First-principles data

According to DFT (r2SCAN), NaPtSi3 (I4mm) has a cell volume of 171.7 Å³ and a number of atoms in the cell of 10.

According to DFT-PBEsol, Hf2Zr3N4 (P-3m1) has a cell volume of 116.2 Å³ and a number of formula units Z of 1.

According to r²SCAN+rVV10, BaSrZnGa (R3m) has a cell volume (hexagonal axes) of 433.4 Å³ and a number of atoms in the cell of 12.

At the DFT (r2SCAN) level, Ca2(O2)F5 (Cmmm) shows a cell volume (18 atoms) of 278.3 Å³.

According to DFT (r2SCAN), Ti2Ir5Si (Pbam) has a cell volume (Z = 2) of 224.3 Å³.

According to DFT (r2SCAN), Mg2Zr (P-3m1) has a cell volume (Z = 1) of 67.26 Å³ and a volume per atom of 22.42 Å³.

According to HISS, MgHg2Zn2Se5 (I-4m2) has a cell volume of 514.9 Å³ and a number of formula units Z of 2.

According to r²SCAN+U, NiMn3Cl8 (C222) has a cell volume of 553.0 Å³, a number of atoms in the cell of 24 and a volume per atom of 23.04 Å³.

According to DFT-PBEsol, BaSr2CaSe3S (Pm) has a cell volume of 234.4 Å³ and a number of formula units Z of 1.

At the HSE12s level, Ca2AgIn (Fm-3m) shows a cell volume (Z = 4) of 445.6 Å³ and a volume per atom of 27.85 Å³.

According to r²SCAN+D4, Li2TlAsO4 (I-42m) has a cell volume (16 atoms) of 210.7 Å³.

At the r²SCAN-L level, 1T-PdSe2 (P-3m1) shows a cell volume of 62.77 Å³, a number of atoms in the cell of 3 and a volume per atom of 20.92 Å³.

According to DFT-PBE, ZrNbSb (P4/nmm) has a cell volume of 127.1 Å³, a number of formula units Z of 2 and a volume per atom of 21.18 Å³.

At the r²SCANh level, Zn12W11TeO48 (C2) shows a cell volume of 1570 Å³, a number of formula units Z of 2 and a volume per atom of 10.90 Å³.

According to DFT (r2SCAN), MgTiNi2 (Fm-3m) has a cell volume (Z = 4) of 213.0 Å³.

At the r²SCAN+rVV10 level, CaSm16Zn7Sb32 (I-42m) shows a cell volume (Z = 2) of 3054 Å³ and a volume per atom of 27.27 Å³.

According to DFT (LDA), AgCdICl2 (Cm) has a cell volume (Z = 4) of 550.8 Å³.

According to DFT (r2SCAN), SmPd3S4 (Pm-3n) has a cell volume (16 atoms) of 301.6 Å³ and a volume per atom of 18.85 Å³.

At the DFT-PBE level, 4H-SiC (P63mc) shows a cell volume (Z = 4) of 84.50 Å³.

At the hybrid DFT (HSE06) level, Rb2TeO3 (C2/m) shows a cell volume of 577.9 Å³, a number of formula units Z of 4 and a volume per atom of 24.08 Å³.

At the rev-vdW-DF2 level, Al3N2Sb (P3m1) shows a cell volume (6 atoms) of 94.85 Å³.

According to DFT (r2SCAN), Ti6GaAs2 (P-62m) has a cell volume of 145.3 Å³ and a number of formula units Z of 1.

At the r²SCANh level, In31SiN32 (Pm-3m) shows a cell volume (Z = 1) of 794.2 Å³.

According to r²SCAN+SOC, Ti2Al2WRu3 (P4mm) has a cell volume (8 atoms) of 114.6 Å³.